ScZrSb₂ in I4₁/amd by r2SCAN+rVV10 → electronic DOS at the Fermi energy 0.48 per eV per atom
Cu₆Au₅Si in Immm by r2SCAN → electronic DOS at the Fermi energy 0.26 per eV per atom